Computed values

With HSE06, we obtain for the ($\mathrm{Sr_{Hf}}$–$\mathrm{Sr_{Hf}}$) defect complex in orthorhombic HfO$_2$ (Pca2$_1$) (remark: the host may rearrange around Sr_Hf–Sr_Hf(+2)) a charge-state transition level (0/+2) referenced to the VBM of 0.65 eV and a charge-state transition level (0/+2) under the CBM of 5.44 eV.
Calculations on a $\mathrm{Fe_{In}}$ center in amorphous In$_2$O$_3$ (averaged over sites) with HSE06 (remark: this method failed its lab check; a learned potential made the glass) yield a charge-state transition level (0/+1) referenced to the VBM of 0.98 eV and a donor ionization energy (0/+1) of 1.14 eV.
With r2SCAN, we obtain for the ($\mathrm{P_{C}}$–$\mathrm{Ge_{C}}$) defect complex in diamond (C) a charge-state transition level (0/+1) referenced to the VBM of 3.83 eV.
Calculations on a $\mathrm{Sb_{Ge}}$ center in orthorhombic Li$_2$GeO$_3$ (Cmc2$_1$) with r2SCAN with HSE06 band edges (remark: further charges may be stable) yield a charge-state transition level (−1/+1) referenced to the VBM of 3.55 eV and a charge-state transition level (−1/+1) under the CBM of 2.12 eV.
Calculations on the ($\mathrm{v_{O}}$–$\mathrm{P_{Ge}}$) defect complex in alpha-quartz GeO$_2$ (P3$_1$21) with PBE0 (remark: P_Ge–v_O(0) is lower with its parts further apart) yield a charge-state transition level (0/+1) referenced to the VBM of 5.10 eV and an acceptor ionization energy (−1/0) of 5.31 eV.
Calculations on interstitial Ca in cotunnite-type CaH2 (Pnma) with HSE06 yield a charge-state transition level (+1/+2) referenced to the VBM of 3.02 eV, a charge-state transition level (+1/+2) under the CBM of 1.04 eV, a charge-state transition level (0/+1) referenced to the VBM of 3.29 eV and a donor ionization energy (0/+1) of 0.76 eV.
Calculations on the ($\mathrm{O_{i}}$–$\mathrm{S_{Ge}}$) defect complex in diamond-cubic Ge (Fd$\bar{3}$m) with HSE06 yield a charge-state transition level (+1/+2) referenced to the VBM of 0.27 eV, a charge-state transition level (+1/+2) under the CBM of 0.47 eV, a charge-state transition level (0/+1) referenced to the VBM of 0.43 eV and a donor ionization energy (0/+1) of 0.32 eV.
Calculations on a $\mathrm{Te_{Ga}}$ center in tetragonal Ga$_2$TeS$_2$ (I4$_1$md) with r2SCAN+rVV10 with HSE06 band edges (remark: further charges may be stable) yield an acceptor ionization energy (−1/0) of 1.36 eV, a charge-state transition level (−1/0) under the CBM of 1.65 eV, a charge-state transition level (−3/−1) referenced to the VBM of 2.08 eV and a charge-state transition level (−3/−1) under the CBM of 0.94 eV.
Calculations on a $\mathrm{v_{O}}$ center in triclinic Lu$_4$Zr$_3$O$_{12}$ (P1) (Wyckoff position 1a (0.57, 0.12, 0.46)) with r2SCAN with HSE06 band edges (remark: further charges may be stable) yield a charge-state transition level (−2/−1) referenced to the VBM of 5.24 eV and a charge-state transition level (−2/−1) under the CBM of 0.71 eV.
With r2SCAN+rVV10 with HSE06 band edges, we obtain for a $\mathrm{F_{O}}$ center in haidingerite (CaHAsO$_4$·H$_2$O) (8d site (0.11, 0.01, 0.66)) a charge-state transition level (−1/+1) referenced to the VBM of 3.74 eV and a charge-state transition level (−1/+1) under the CBM of 2.53 eV.
Calculations on the ($\mathrm{v_{N}}$–$\mathrm{O_{N}}$) defect complex in β-Si$_3$N$_4$ with PBE0 (remark: O_N–v_N(-2) has rearranged away from the named sites) yield a charge-state transition level (−2/−1) referenced to the VBM of 4.60 eV.
With DD-RSH-CAM, we obtain for N on O's site in Sr3Ge2B6O16 (P-1) (site 2i at 0.29 0.96 0.69) a charge-state transition level (0/+1) referenced to the VBM of 2.66 eV, a donor ionization energy (0/+1) of 6.29 eV, an acceptor ionization energy (−1/0) of 4.23 eV and a charge-state transition level (−1/0) under the CBM of 4.72 eV.